First-principles data

Compound & Space group & Case & Functional & Surface electron affinity [eV] \\
\hline
La3Bi5O12 & I-43m & (100) surface, ending in half a plane of La2Bi4 over Bi, from the bulk band edges & DFT (r2SCAN) & 1.54 \\